We ran HLE17 on ZrBaGeO<sub>5</sub> (space group C2/c) and found that its threshold energy for strong absorption (10 per micrometer) is 4.936 eV, its R at 589 nm is 9.931 %, its real part of the complex refractive index at 589 nm is 1.920, its imaginary part of the refractive index at 589 nm is 0.000, its real part of the complex refractive index at 193 nm is 1.884 and its imaginary part of the refractive index at 193 nm is 0.913.

When ordered RbTe<sub>0.75</sub>Se<sub>0.25</sub> (space group Pm) (using the Cs<sub>4</sub>Te<sub>3</sub>Se cell parameters) is calculated with DFT-PBEsol, the threshold energy for strong absorption (10 per micrometer) is 1.549 eV, the R at 589 nm is 16.53 %, the real part of the complex refractive index at 589 nm is 1.897, the imaginary part of the refractive index at 589 nm is 0.835, the real part of the complex refractive index at 193 nm is 1.290 and the imaginary part of the refractive index at 193 nm is 1.458.

When chalcopyrite AgAlSe2 (space group I-42d) is calculated with MS0, the threshold energy for strong absorption (10 per micrometer) is 3.267 eV, the R at 589 nm is 21.67 %, the real part of the complex refractive index at 589 nm is 2.736, the imaginary part of the refractive index at 589 nm is 0.114, the real part of the complex refractive index at 193 nm is 2.528 and the imaginary part of the refractive index at 193 nm is 1.521. Measurements on AgAlSe2 (I-42d) find a refractive index of 2.47 (chalcopyrite).

We ran DFT-PBEsol on ScGaInAlN4 (space group Pm) (1 + 1 superlattice) (remark: doubtful: the cells may differ in a second way, such as a distortion that only some of them made, so their differences needn't come from the stated change) and found that its threshold energy for strong absorption (10 per micrometer) is 3.310 eV.

We ran DFT (LDA) on Ga<sub>5</sub>H<sub>9</sub> (space group I4mm) and found that its threshold energy for strong absorption (10 per micrometer) is 2.089 eV, its R at 589 nm is 30.34 %, its real part of the complex refractive index at 589 nm is 3.373, its imaginary part of the refractive index at 589 nm is 0.496, its real part of the complex refractive index at 193 nm is 1.566 and its imaginary part of the refractive index at 193 nm is 1.728.

We ran sX-LDA on CdAs<sub>2</sub> (space group I4<sub>1</sub>22) (+2% (110) biaxial strain, out-of-plane dimension fixed) and found that its threshold energy for strong absorption (10 per micrometer) is 1.719 eV, its R at 589 nm is 44.14 %, its real part of the complex refractive index at 589 nm is 4.673, its imaginary part of the refractive index at 589 nm is 1.132, its real part of the complex refractive index at 193 nm is 1.215 and its imaginary part of the refractive index at 193 nm is 2.157.

When CaCu2GeS4 (space group I-42m) is calculated with DFT-PBEsol, the threshold energy for strong absorption (10 per micrometer) is 1.935 eV, the R at 589 nm is 33.43 %, the real part of the complex refractive index at 589 nm is 3.491, the real part of the complex refractive index at 193 nm is 2.374 and the imaginary part of the refractive index at 193 nm is 1.581.

We ran MN12-SX on As<sub>2</sub>SSe<sub>2</sub> (space group C2/m) (under 0.5 GPa) (remark: doubtful) and found that its threshold energy for strong absorption (10 per micrometer) is 1.694 eV.

When Zn<sub>3</sub>Se<sub>2</sub>Te (space group I-4m2) (ε_[100] = +3%, uniaxial) is calculated with DFT-PBEsol, the threshold energy for strong absorption (10 per micrometer) is 2.425 eV, the R at 589 nm is 28.51 %, the real part of the complex refractive index at 589 nm is 3.268, the imaginary part of the refractive index at 589 nm is 0.260, the real part of the complex refractive index at 193 nm is 1.796 and the imaginary part of the refractive index at 193 nm is 2.322.

We ran hybrid DFT (HSE06) on ilmenite-type ZnGeO<sub>3</sub> (biaxial ε<sub>∥</sub> = -1.5%, (11-20) plane) and found that its threshold energy for strong absorption (10 per micrometer) is 5.759 eV, its R at 589 nm is 9.617 %, its real part of the complex refractive index at 589 nm is 1.899, its imaginary part of the refractive index at 589 nm is 0.000, its real part of the complex refractive index at 193 nm is 2.172 and its imaginary part of the refractive index at 193 nm is 0.234.